Calculated properties

Na3Re4O12 [Im-3]; r2SCAN; formation energy per atom -1.85 eV/atom
Ba$_4$Nd$_4$O$_{15}$PtZn$_3$ [P6$_3$mc]; r2SCAN shifted to the HSE06 gap (remark: 4f levels left out); E$_{onset}$ (direct absorption, α = 1/μm) 4.35 eV; calculated absorption edge offset above E$_g$ 0.09 eV; E$_{onset}$ (direct absorption, α = 10/μm) 4.98 eV; direct absorption coefficient at 589 nm 0.00 per μm; ideal PCE at 0.5 μm absorber thickness (direct transitions only) 0.0 %
CoFe$_4$V(102) [P4/mmm]; r2SCAN; surface energy σ 2.75 J/m^2
wurtzite ZnO [P63mc], Cl on O's site next to a vacancy of O; HSE06; metastable (3+/2+) thermodynamic transition level above the valence band edge 1.51 eV; metastable (3+/2+) thermodynamic transition level below the conduction band edge 1.02 eV; metastable (2+/+) thermodynamic transition level above the valence band edge 0.87 eV; metastable (2+/+) thermodynamic transition level below the conduction band edge 1.66 eV
ordered BaSn$_{0.25}$Ge$_{0.75}$O$_3$ [P1], +2% biaxial strain in the (001) plane; HSE06 (remark: doubtful: two programs disagree under PBEsol); ΔE vs. the undeformed cell 3.395 meV/atom
InNbPd$_4$ [C2/m]; r2SCAN; Fermi-level DOS projected onto Nb 4d orbitals (per eV per Nb atom) 1.27; Fermi-level DOS projected onto Pd 4d orbitals (per eV per Pd atom) 0.25; Fermi-level DOS projected onto In 5s orbitals (per eV per In atom) 0.059; Fermi-level DOS projected onto In 5p orbitals (per eV per In atom) 0.28
CuNi$_2$Sn [I4/mmm]; r2SCAN; unit-cell edge length a 3.857 Å; cell parameter along the c axis 6.951 Å; theoretical density 9.621 g/cc; average nearest-neighbour interatomic distance 2.596 Å; shortest Cu–X distance (X in the first shell) 2.596 Å; maximum distance from Cu to its first-shell neighbors 2.728 Å
C2H2O4 [Pbca]; r2SCAN+rVV10; 2p orbital population per C atom (occupied states) 1.7; band center ε_2p − E$_{VBM}$ of occupied C states -5.93 eV; 1s orbital population per H atom (occupied states) 0.4; band center ε_1s − E$_{VBM}$ of occupied H states -7.97 eV; 2p orbital population per O atom (occupied states) 4.6; band center ε_2p − E$_{VBM}$ of occupied O states -3.75 eV
F$_5$K$_2$OSb(001) [C2/m]; r2SCAN+rVV10; E$_{vac}$ − E$_{VBM}$ 6.43 eV
chalcopyrite AgGaS$_2$; HSE06; calculated electronic band gap 2.23 eV; vs experimental value: band gap = 2.7 eV (chalcopyrite, 298 K)
AgSn$_4$ [P4/nbm]; r2SCAN; interband ε$_2$ at 0.5 eV 134; interband ε$_2$ at 0.75 eV 89; interband ε$_2$ at 1 eV 55; interband ε$_2$ at 1.25 eV 48; interband ε$_2$ at 1.5 eV 39; interband ε$_2$ at 2 eV 23
La$_4$N$_2$Se$_3$ [C2/c], C on the N site; r2SCAN+rVV10 with HSE06 band edges; zero-phonon line for hole capture in charge state -1 1.36 eV; d$_{FC}$ (hole capture, initial charge state -1) 0.41 eV; mean phonon energy E$_{ph}$ for capture of a hole by the -1 charge state 30 meV; S (Huang–Rhys, lower bound) for h⁺ capture at q = -1 13.4; classical hole capture barrier from the configuration coordinate diagram (initial charge -1) 0.56 eV; E$_{em}$ (radiative h⁺ capture, initial charge -1) 0.95 eV
C$_{12}$H$_{20}$N$_4$O$_{12}$P$_4$ [P-1]; r2SCAN+rVV10; shear elastic modulus 8.4 GPa; E 22.5 GPa; Poisson's ratio σ 0.34; theoretical density 1.81 g/cc; bulk modulus B 19.8 GPa; universal anisotropic index 3.6
BaNiTeO6 [P312]; r2SCAN+U; elastic modulus c$_{11}$ 213 GPa; elastic modulus c$_{12}$ 89.0 GPa; elastic modulus c$_{13}$ 59.3 GPa; elastic modulus c$_{33}$ 141 GPa; elastic modulus c$_{44}$ 38.5 GPa; elastic modulus c$_{15}$ -17.2 GPa
rock-salt PbTe(110), 13.7 Å film; r2SCAN; E$_{vac}$ − E$_{VBM}$ 4.92 eV; vs experimental value: PbTe (Fm-3m): surface ionisation energy = 5 eV (photoemission threshold)
MgTi4(PO4)6 [R-3], at 600 K; r2SCAN; frequency at 50% cumulative lattice thermal conductivity 68 cm^-1; frequency at 90% cumulative lattice thermal conductivity 322 cm^-1
PaAsS4 [C2]; r2SCAN+rVV10 shifted to the HSE06 gap; calculated absorption edge offset above E$_g$ 0.20 eV; E$_{onset}$ (direct absorption, α = 10/μm) 2.73 eV; direct absorption coefficient at 589 nm 0.00 per μm; ideal PCE at 0.5 μm absorber thickness (direct transitions only) 14.3 %
Ba$_4$Ga$_3$Ir [Pmm2]; r2SCAN; Fermi-level DOS projected onto Ba 5d orbitals (per eV per Ba atom) 0.71; Fermi-level DOS projected onto Ir 5d orbitals (per eV per Ir atom) 0.47; Fermi-level DOS projected onto Ga 4s orbitals (per eV per Ga atom) 0.024; Fermi-level DOS projected onto Ga 4p orbitals (per eV per Ga atom) 0.78
As$_2$P$_3$STh$_6$ [C2/m]; r2SCAN+rVV10; Drude plasma frequency 4.25 eV; Fermi-surface rms average of v$_F$ 5.72 ×10⁵ m/s; ρλ 16.7 ×10⁻¹⁶ Ω m²; minimum plasma frequency 3.76 eV; largest principal plasma frequency 4.56 eV; figure of merit ρλ along the optimal transport axis 14.9 ×10⁻¹⁶ Ω m²
TiV$_3$ [P4/mmm]; PBEsol; Θ$_D$ (elastic) 320.5 K
AgAsMgS$_4$ [I-4]; MACE-MPA-0 (machine-learned potential); single-crystal elastic constant C44 13.08 GPa; Poisson's ratio ν$_H$ in the Hill approximation 0.274; longitudinal sound velocity v$_l$ (polycrystalline) 3.465 km s⁻¹; isotropic aggregate V$_S$ 1.933 km s⁻¹; Θ$_D$ (elastic) 223.8 K
BiCGaO$_5$ [Pnma]; r2SCAN; theoretical density 6.58 g/cc; energy above the lowest-energy combination of other phases 7 meV/atom; cohesive energy 5.00 eV/atom
As2Se3 [P-3m1]; SevenNet-l3i5+D3(BJ) (machine-learned potential); min. optical phonon freq. at Γ (imag. as negative) 49.71 cm^-1
CuInMgPd [F-43m]; r2SCAN; Fermi-level DOS projected onto Pd 4d orbitals (per eV per Pd atom) 0.19; Fermi-level DOS projected onto Cu 3d orbitals (per eV per Cu atom) 0.073; Fermi-level DOS projected onto In 5s orbitals (per eV per In atom) 0.079; Fermi-level DOS projected onto In 5p orbitals (per eV per In atom) 0.52